DFT results

* PdP2O6 [Pmna], at 300 K: r2SCAN 50% quantile of the κL-weighted phonon frequency distribution 72 cm-1, 90% quantile of the κL-weighted phonon frequency distribution 191 cm-1
* Cs₆InAs₃ [#11], calculated at 300 K: r2SCAN+rVV10 50% quantile of the κL-weighted phonon frequency distribution 20 cm-1, 90% quantile of the κL-weighted phonon frequency distribution 78 cm-1
* V4Co5Sb5 [I-4], at 600 K: r2SCAN 50% quantile of the κL-weighted phonon frequency distribution 59 cm-1, 90% quantile of the κL-weighted phonon frequency distribution 112 cm-1
* MgRuO₄ [#14], calculated at 600 K: r2SCAN 50% quantile of the κL-weighted phonon frequency distribution 94 cm-1, 90% quantile of the κL-weighted phonon frequency distribution 258 cm-1
* SrPd₄O₈ [#166], calculated at 300 K: r2SCAN 50% quantile of the κL-weighted phonon frequency distribution 79 cm-1, 90% quantile of the κL-weighted phonon frequency distribution 252 cm-1
* MnSeS [R3m], at 300 K: r2SCAN+rVV10 50% quantile of the κL-weighted phonon frequency distribution 72 cm-1, 90% quantile of the κL-weighted phonon frequency distribution 124 cm-1
* Cu₂Si₂As₃P [#5], calculated at 300 K: r2SCAN 50% quantile of the κL-weighted phonon frequency distribution 49 cm-1, 90% quantile of the κL-weighted phonon frequency distribution 105 cm-1
* BiNbO4 [C2/c], at 300 K: r2SCAN 50% quantile of the κL-weighted phonon frequency distribution 92 cm-1, 90% quantile of the κL-weighted phonon frequency distribution 411 cm-1
* BaSrZnS₃ [#62], calculated at 300 K: r2SCAN+rVV10 50% quantile of the κL-weighted phonon frequency distribution 45 cm-1, 90% quantile of the κL-weighted phonon frequency distribution 112 cm-1
* Na2MgGeO4 [Pc], at 600 K: r2SCAN 50% quantile of the κL-weighted phonon frequency distribution 62 cm-1, 90% quantile of the κL-weighted phonon frequency distribution 161 cm-1
* CsLaS₂ [#166], calculated at 300 K: r2SCAN+rVV10 50% quantile of the κL-weighted phonon frequency distribution 50 cm-1, 90% quantile of the κL-weighted phonon frequency distribution 111 cm-1
* FeSbO₄ [#65], calculated at 600 K: r2SCAN+U 50% quantile of the κL-weighted phonon frequency distribution 109 cm-1, 90% quantile of the κL-weighted phonon frequency distribution 297 cm-1
* SrCaMgSbP [#36], calculated at 600 K: r2SCAN+rVV10 50% quantile of the κL-weighted phonon frequency distribution 44 cm-1, 90% quantile of the κL-weighted phonon frequency distribution 122 cm-1
* CuNi9O10 [P-1], at 300 K: r2SCAN+U 50% quantile of the κL-weighted phonon frequency distribution 93 cm-1, 90% quantile of the κL-weighted phonon frequency distribution 220 cm-1
* B2 PdCu [#221], calculated at 600 K: r2SCAN 50% quantile of the κL-weighted phonon frequency distribution 79 cm-1, 90% quantile of the κL-weighted phonon frequency distribution 180 cm-1
* Pd₂ZrO₆ [#162], calculated at 300 K: r2SCAN 50% quantile of the κL-weighted phonon frequency distribution 93 cm-1, 90% quantile of the κL-weighted phonon frequency distribution 206 cm-1
* Pt₂AlCrO₈ [#71], calculated at 600 K: r2SCAN 50% quantile of the κL-weighted phonon frequency distribution 108 cm-1, 90% quantile of the κL-weighted phonon frequency distribution 230 cm-1
* DyBi2O4I [P4/mmm], at 300 K: r2SCAN 50% quantile of the κL-weighted phonon frequency distribution 62 cm-1, 90% quantile of the κL-weighted phonon frequency distribution 279 cm-1
* TbBi2O4Cl [P4/mmm], at 300 K: r2SCAN 50% quantile of the κL-weighted phonon frequency distribution 59 cm-1, 90% quantile of the κL-weighted phonon frequency distribution 307 cm-1
* Ga2Al2GeO8 [C2/m], at 300 K: r2SCAN 50% quantile of the κL-weighted phonon frequency distribution 89 cm-1, 90% quantile of the κL-weighted phonon frequency distribution 262 cm-1
* K₂SbB₃O₈ [#14], calculated at 600 K: r2SCAN 50% quantile of the κL-weighted phonon frequency distribution 61 cm-1, 90% quantile of the κL-weighted phonon frequency distribution 416 cm-1
* Na3GaB4O9 [P21/m], at 600 K: r2SCAN 50% quantile of the κL-weighted phonon frequency distribution 59 cm-1, 90% quantile of the κL-weighted phonon frequency distribution 181 cm-1
* V(PO₄)F [#15], calculated at 300 K: r2SCAN+U 50% quantile of the κL-weighted phonon frequency distribution 84 cm-1, 90% quantile of the κL-weighted phonon frequency distribution 289 cm-1
* ordered Mg₀.₅Hg₀.₅Se [#156], calculated at 300 K: r2SCAN+rVV10 50% quantile of the κL-weighted phonon frequency distribution 59 cm-1, 90% quantile of the κL-weighted phonon frequency distribution 93 cm-1
* Fe(SeO₄)F [#15], calculated at 300 K: r2SCAN+U 50% quantile of the κL-weighted phonon frequency distribution 63 cm-1, 90% quantile of the κL-weighted phonon frequency distribution 282 cm-1
* Si₂BP [#122], calculated at 600 K: r2SCAN 50% quantile of the κL-weighted phonon frequency distribution 131 cm-1, 90% quantile of the κL-weighted phonon frequency distribution 272 cm-1
* LaCrTeO₆ [#163], calculated at 300 K: r2SCAN+U 50% quantile of the κL-weighted phonon frequency distribution 72 cm-1, 90% quantile of the κL-weighted phonon frequency distribution 296 cm-1
* Zn₂(SeO₃)F₂ [#62], calculated at 300 K: r2SCAN 50% quantile of the κL-weighted phonon frequency distribution 54 cm-1, 90% quantile of the κL-weighted phonon frequency distribution 181 cm-1
* layered LiCoO2 [R-3m], at 600 K: r2SCAN+U 50% quantile of the κL-weighted phonon frequency distribution 198 cm-1, 90% quantile of the κL-weighted phonon frequency distribution 335 cm-1
* YScN₂ [#166], calculated at 300 K: r2SCAN 50% quantile of the κL-weighted phonon frequency distribution 118 cm-1, 90% quantile of the κL-weighted phonon frequency distribution 331 cm-1
* ZnMn₃O₇ [#148], calculated at 300 K: r2SCAN+U 50% quantile of the κL-weighted phonon frequency distribution 82 cm-1, 90% quantile of the κL-weighted phonon frequency distribution 139 cm-1
* TaPd₂ [#71], calculated at 600 K: r2SCAN 50% quantile of the κL-weighted phonon frequency distribution 89 cm-1, 90% quantile of the κL-weighted phonon frequency distribution 147 cm-1